DFT results

bixbyite indium sesquioxide (No. 206), oxygen-tin pair (O_i–Sn_In) by DFT-HSE06 -> (1+/1−) transition level above the valence band 2.06 eV, (1+/1−) transition level below the conduction band 0.54 eV
ZnInAsTe (No. 160), missing arsenic atom (v_As) by r²SCAN+rVV10 with HSE06 band edges (remark: further charges may be stable) -> (1+/1−) transition level above the valence band 0.58 eV, (1+/1−) transition level below the conduction band 0.43 eV